crystal & symmetry & system & method & result \\
\hline
NaHf2N3 & P-3m1 & - & HSE06+BSE & binding energy of the lowest direct exciton 0.277 eV; energy of the lowest bright exciton 3.452 eV; refractive index at 589 nm with excitons 2.856 \\
Sc₂Si₄O₁₁ & P1̄, no. 2 & [100] axis strained uniaxially by +1.6% & G0W0+BSE & binding energy of the lowest direct exciton 1.748 eV; energy of the lowest bright exciton 6.347 eV; refractive index at 589 nm with excitons 1.620 \\
C₄H₃N₃ & Pc, no. 7 & [001] axis strained by +4.5%, remaining dimensions unchanged & HSE06+BSE & binding energy of the lowest direct exciton 2.379 eV; energy of the lowest bright exciton 3.700 eV; refractive index at 589 nm with excitons 1.834 \\
MgCN₂ & I4̄2d, no. 122 & - & HSE06+BSE & binding energy of the lowest direct exciton 1.490 eV; energy of the lowest bright exciton 4.539 eV; refractive index at 589 nm with excitons 1.785 \\
ordered GaAs₀.₅Sb₀.₅ & P2₁, no. 4 & (100) surface plane, film thickness 3.8 Å & HSE06+BSE & binding energy of the lowest direct exciton 0.384 eV; energy of the lowest bright exciton 0.906 eV \\
InC₃O₆H₃ & R3m, no. 160 & - & HSE06+BSE & binding energy of the lowest direct exciton 1.173 eV; energy of the lowest bright exciton 4.356 eV; refractive index at 589 nm with excitons 1.896 \\
Ba₂MgS₂Br₂ & I4/mmm, no. 139 & - & HSE06+BSE & binding energy of the lowest direct exciton 0.504 eV; refractive index at 589 nm with excitons 2.181 \\
Mg5ZnO6 & P-3m1 & +0.75% biaxial strain in the (0001) plane & HSE06+BSE & binding energy of the lowest direct exciton 0.670 eV; refractive index at 589 nm with excitons 1.896 \\